First-principles data

According to r²SCAN with HSE06 band edges, V$_\text{Ca}$ in Li$_{4}$Ca(BO$_{3}$)$_{2}$ (Pnnm) (remark: further charges may be stable) has a ZPL position for electron capture by a center of charge -1 of 4.22 eV, a relaxation energy for electron capture in charge state -1 of 1.52 eV, an average phonon energy for electron capture in charge state -1 of 94 meV, a HR factor S, lower limit (e⁻ capture, charge state -1) of 16.2, a classical barrier height E$_{b}$ for radiationless electron capture at defect charge -1 of 1.20 eV and a luminescence band maximum for radiative capture of an electron by the defect with charge -1 of 2.70 eV. At the r²SCAN with HSE06 band edges level, V$_\text{O}$ in magnesite (MgCO$_{3}$) shows a ZPL position for electron capture by a center of charge +1 of 4.32 eV, a relaxation energy for electron capture in charge state +1 of 1.96 eV, an average phonon energy for electron capture in charge state +1 of 109 meV, a HR factor S, lower limit (e⁻ capture, charge state +1) of 18.0, a classical barrier height E$_{b}$ for radiationless electron capture at defect charge +1 of 0.71 eV and a luminescence band maximum for radiative capture of an electron by the defect with charge +1 of 2.35 eV.